Calculated properties

Ti2Rh2Sn intermetallic (P4/mbm) by DFT-r2SCAN => D(EF) with spin-orbit interaction 0.23 per eV per atom
WRh5 intermetallic (Amm2) by DFT-r2SCAN => D(EF) with spin-orbit interaction 0.95 per eV per atom, cohesion energy calculated with SO coupling 5.78 eV/atom
chromium protactinium oxide (CrPa2O7) (R-3m) by DFT-r2SCAN => D(EF) with spin-orbit interaction 0.04 per eV per atom
La4SnSe2S (Imma) by r2SCAN+rVV10 => D(EF) with spin-orbit interaction 0.40 per eV per atom
Ta3V2B6 (Cmmm) by DFT-r2SCAN => D(EF) with spin-orbit interaction 0.29 per eV per atom, cohesion energy calculated with SO coupling 7.12 eV/atom
Sc2FeSn6 intermetallic (Cmmm) by DFT-r2SCAN => D(EF) with spin-orbit interaction 0.36 per eV per atom
fcc Tl by DFT-r2SCAN => D(EF) with spin-orbit interaction 0.54 per eV per atom
Pt4Zn4Ga3 intermetallic (Immm) by DFT-r2SCAN => D(EF) with spin-orbit interaction 0.34 per eV per atom
Hf3Ru2 intermetallic (P4/mmm) by DFT-r2SCAN => D(EF) with spin-orbit interaction 0.48 per eV per atom, cohesion energy calculated with SO coupling 6.73 eV/atom
HgCoF2 (R-3m) by r2SCAN+U+rVV10 => D(EF) with spin-orbit interaction 0.11 per eV per atom
La3MgIr2 intermetallic (Ibam) by DFT-r2SCAN => D(EF) with spin-orbit interaction 0.60 per eV per atom, cohesion energy calculated with SO coupling 4.98 eV/atom
Pd5Au4In intermetallic (P4/mmm) by DFT-r2SCAN => D(EF) with spin-orbit interaction 0.30 per eV per atom
CaIn8Bi6 intermetallic (R-3) by r2SCAN+rVV10 => D(EF) with spin-orbit interaction 0.42 per eV per atom
Sr2CuAu3Al4 intermetallic (P-4m2) by DFT-r2SCAN => D(EF) with spin-orbit interaction 0.47 per eV per atom
EuHg2In intermetallic (Fm-3m) by DFT-r2SCAN => D(EF) with spin-orbit interaction 0.54 per eV per atom
Li4PdHgSn2 intermetallic (P-4m2) by DFT-r2SCAN => D(EF) with spin-orbit interaction 0.25 per eV per atom
CuEu2O14S2Te2 (P-1) by DFT-r2SCAN => D(EF) with spin-orbit interaction 0.34 per eV per atom
lanthanum platinum copper silicide (La3Pt2Cu2Si4) (Immm) by DFT-r2SCAN => D(EF) with spin-orbit interaction 0.64 per eV per atom, cohesion energy calculated with SO coupling 5.25 eV/atom
Ti4RuIr3 intermetallic (Fmmm) by DFT-r2SCAN => D(EF) with spin-orbit interaction 0.85 per eV per atom, cohesion energy calculated with SO coupling 6.36 eV/atom
calcium iron iridium silicide (Ca2FeIr3Si4) (P-4m2) by DFT-r2SCAN => D(EF) with spin-orbit interaction 0.53 per eV per atom, cohesion energy calculated with SO coupling 5.43 eV/atom
barium tantalum oxide (Ba8Ta7O24) (P3m1) by DFT-r2SCAN => D(EF) with spin-orbit interaction 0.11 per eV per atom
scandium platinum silicide (Sc2Pt5Si3) (Cmc2_1) by DFT-r2SCAN => D(EF) with spin-orbit interaction 0.37 per eV per atom, cohesion energy calculated with SO coupling 5.80 eV/atom
Ge9Sb3Ti20 (Pm) by DFT-r2SCAN => D(EF) with spin-orbit interaction 0.68 per eV per atom
lanthanum iridium gallium silicide (La2Ir3GaSi4) (P-4m2) by DFT-r2SCAN => D(EF) with spin-orbit interaction 0.55 per eV per atom
ZrNbIr6 intermetallic (P4/mmm) by DFT-r2SCAN => D(EF) with spin-orbit interaction 0.48 per eV per atom, cohesion energy calculated with SO coupling 7.03 eV/atom
calcium mercury silicide (CaHgSi) (Cmcm) by DFT-r2SCAN => D(EF) with spin-orbit interaction 0.32 per eV per atom
calcium tin fluoride (Ca10Sn6F) (I-42m) by DFT-r2SCAN => D(EF) with spin-orbit interaction 0.60 per eV per atom
MgHfFe4 intermetallic (F-43m) by DFT-r2SCAN => D(EF) with spin-orbit interaction 1.13 per eV per atom, cohesion energy calculated with SO coupling 4.39 eV/atom
barium lanthanum telluride (Ba5LaTe6) (C2/m) by r2SCAN+rVV10 => D(EF) with spin-orbit interaction 0.27 per eV per atom
Co3InSn5 intermetallic (C2/m) by DFT-r2SCAN => D(EF) with spin-orbit interaction 0.16 per eV per atom
Ta3Ga intermetallic (I-4) by DFT-r2SCAN => D(EF) with spin-orbit interaction 0.72 per eV per atom
Pt2InSn2 intermetallic (P6_3/mmc) by DFT-r2SCAN => D(EF) with spin-orbit interaction 0.34 per eV per atom